First-principles data

formula	space group	method	result
TiScLiO4	C2	r²SCANh	calculated direct band gap 4.78 eV; D_calc 3.60 g/cm3
NaI3Br3	P1	DFT-HSE06	calculated direct band gap 1.93 eV